First-principles data

rhombohedral Fr3K2AgSb2 (space group R-3m) by r2SCAN with spin–orbit coupling => spin-splitting energy ΔE (VB) 0.00 meV, linear spin-splitting coefficient for holes 0.00 eV Å, spin-orbit-induced spin splitting in the conduction band 0.00 meV, SOC-induced spin-splitting parameter α (conduction band) 0.00 eV Å
Cs2TiBr4Cl2 (space group C2/m) by r2SCAN with spin–orbit coupling => spin-splitting energy ΔE (VB) 0.00 meV, linear spin-splitting coefficient for holes 0.00 eV Å, spin-orbit-induced spin splitting in the conduction band 0.00 meV, SOC-induced spin-splitting parameter α (conduction band) 0.00 eV Å
tetragonal ordered Hg0.5Zn0.5Br2 (space group I4_1/a) by r2SCAN with spin–orbit coupling => spin-splitting energy ΔE (VB) 0.00 meV, linear spin-splitting coefficient for holes 0.00 eV Å, spin-orbit-induced spin splitting in the conduction band 0.00 meV, SOC-induced spin-splitting parameter α (conduction band) 0.00 eV Å
rhombohedral Ba2BiGaO6 (space group R-3m) by r2SCAN with spin–orbit coupling => spin-splitting energy ΔE (VB) 0.00 meV, linear spin-splitting coefficient for holes 0.00 eV Å, spin-orbit-induced spin splitting in the conduction band 0.00 meV, SOC-induced spin-splitting parameter α (conduction band) 0.00 eV Å
triclinic Cd2P2O7 (space group P-1) by r2SCAN with spin–orbit coupling => spin-splitting energy ΔE (VB) 0.00 meV, linear spin-splitting coefficient for holes 0.00 eV Å, spin-orbit-induced spin splitting in the conduction band 0.00 meV, SOC-induced spin-splitting parameter α (conduction band) 0.00 eV Å
Cs2Li3GaSe4 (space group Ibam) by r2SCAN with spin–orbit coupling => spin-splitting energy ΔE (VB) 0.00 meV, linear spin-splitting coefficient for holes 0.00 eV Å, spin-orbit-induced spin splitting in the conduction band 0.00 meV, SOC-induced spin-splitting parameter α (conduction band) 0.00 eV Å
monoclinic C14H6Br2S4 (space group P2_1/c) by r2SCAN with spin–orbit coupling => spin-splitting energy ΔE (VB) 0.00 meV, linear spin-splitting coefficient for holes 0.00 eV Å, spin-orbit-induced spin splitting in the conduction band 0.00 meV, SOC-induced spin-splitting parameter α (conduction band) 0.00 eV Å
Ge2SiAs3 (space group C2/m) by r2SCAN with spin–orbit coupling => spin-splitting energy ΔE (VB) 0.00 meV, linear spin-splitting coefficient for holes 0.00 eV Å, spin-orbit-induced spin splitting in the conduction band 0.00 meV, SOC-induced spin-splitting parameter α (conduction band) 0.00 eV Å
orthorhombic CsAlGeO4 (space group Imm2) by r2SCAN with spin–orbit coupling => spin-splitting energy ΔE (VB) 6 meV, spin-orbit-induced spin splitting in the conduction band 0.00 meV
C22H24O2 (space group P-1) by r2SCAN with spin–orbit coupling => spin-splitting energy ΔE (VB) 0.00 meV, linear spin-splitting coefficient for holes 0.00 eV Å, spin-orbit-induced spin splitting in the conduction band 0.00 meV, SOC-induced spin-splitting parameter α (conduction band) 0.00 eV Å
tetragonal Rb2TiI2Cl4 (space group I4/mmm) by r2SCAN with spin–orbit coupling => spin-splitting energy ΔE (VB) 0.00 meV, linear spin-splitting coefficient for holes 0.00 eV Å, spin-orbit-induced spin splitting in the conduction band 0.00 meV, SOC-induced spin-splitting parameter α (conduction band) 0.00 eV Å
orthorhombic ordered Cs0.5Li0.5YS2 (space group Cmcm) by r2SCAN with spin–orbit coupling => spin-splitting energy ΔE (VB) 0.00 meV, linear spin-splitting coefficient for holes 0.00 eV Å, spin-orbit-induced spin splitting in the conduction band 0.00 meV, SOC-induced spin-splitting parameter α (conduction band) 0.00 eV Å
orthorhombic CaGa2S4 (space group Cccm) by r2SCAN with spin–orbit coupling => spin-splitting energy ΔE (VB) 0.00 meV, linear spin-splitting coefficient for holes 0.00 eV Å, spin-orbit-induced spin splitting in the conduction band 0.00 meV, SOC-induced spin-splitting parameter α (conduction band) 0.00 eV Å
C16H16NO2Ru (space group P-1) by r2SCAN with spin–orbit coupling => spin-splitting energy ΔE (VB) 0.00 meV, linear spin-splitting coefficient for holes 0.00 eV Å, spin-orbit-induced spin splitting in the conduction band 0.00 meV, SOC-induced spin-splitting parameter α (conduction band) 0.00 eV Å
triclinic C4H10N4Na2O7 (space group P-1) by r2SCAN with spin–orbit coupling => spin-splitting energy ΔE (VB) 0.00 meV, linear spin-splitting coefficient for holes 0.00 eV Å, spin-orbit-induced spin splitting in the conduction band 0.00 meV, SOC-induced spin-splitting parameter α (conduction band) 0.00 eV Å
orthorhombic CsTl2TaO4 (space group Imm2) by r2SCAN with spin–orbit coupling => spin-splitting energy ΔE (VB) 4 meV, linear spin-splitting coefficient for holes 0.17 eV Å, spin-orbit-induced spin splitting in the conduction band 0.00 meV, SOC-induced spin-splitting parameter α (conduction band) 0.11 eV Å
monoclinic AgBi3O6 (space group P2/m) by r2SCAN with spin–orbit coupling => spin-splitting energy ΔE (VB) 0.00 meV, linear spin-splitting coefficient for holes 0.00 eV Å, spin-orbit-induced spin splitting in the conduction band 0.00 meV, SOC-induced spin-splitting parameter α (conduction band) 0.00 eV Å
orthorhombic BaB2Se4 (space group Cccm) by r2SCAN with spin–orbit coupling => spin-splitting energy ΔE (VB) 0.00 meV, linear spin-splitting coefficient for holes 0.00 eV Å, spin-orbit-induced spin splitting in the conduction band 0.00 meV, SOC-induced spin-splitting parameter α (conduction band) 0.00 eV Å
rhombohedral ordered K0.5Na0.5GaBr4 (space group R-3) by r2SCAN with spin–orbit coupling => spin-splitting energy ΔE (VB) 0.00 meV, linear spin-splitting coefficient for holes 0.00 eV Å, spin-orbit-induced spin splitting in the conduction band 0.00 meV, SOC-induced spin-splitting parameter α (conduction band) 0.00 eV Å
tetragonal Cs2Pb(NO3)2Cl2 (space group I4_1/amd) by r2SCAN with spin–orbit coupling => spin-splitting energy ΔE (VB) 0.00 meV, linear spin-splitting coefficient for holes 0.00 eV Å, spin-orbit-induced spin splitting in the conduction band 0.00 meV, SOC-induced spin-splitting parameter α (conduction band) 0.00 eV Å
monoclinic CH5ClN6 (space group P2_1/c) by r2SCAN with spin–orbit coupling => spin-splitting energy ΔE (VB) 0.00 meV, linear spin-splitting coefficient for holes 0.00 eV Å, spin-orbit-induced spin splitting in the conduction band 0.00 meV, SOC-induced spin-splitting parameter α (conduction band) 0.00 eV Å
orthorhombic Cs2TiTe3 (space group Cmcm) by r2SCAN with spin–orbit coupling => spin-splitting energy ΔE (VB) 0.00 meV, linear spin-splitting coefficient for holes 0.00 eV Å, spin-orbit-induced spin splitting in the conduction band 0.00 meV, SOC-induced spin-splitting parameter α (conduction band) 0.00 eV Å
Ca2Al2O5 (space group Fmmm) by r2SCAN with spin–orbit coupling => spin-splitting energy ΔE (VB) 0.00 meV, linear spin-splitting coefficient for holes 0.00 eV Å, spin-orbit-induced spin splitting in the conduction band 0.00 meV, SOC-induced spin-splitting parameter α (conduction band) 0.00 eV Å
triclinic C9H12LiNO3 (space group P-1) by r2SCAN with spin–orbit coupling => spin-splitting energy ΔE (VB) 0.00 meV, linear spin-splitting coefficient for holes 0.00 eV Å, spin-orbit-induced spin splitting in the conduction band 0.00 meV, SOC-induced spin-splitting parameter α (conduction band) 0.00 eV Å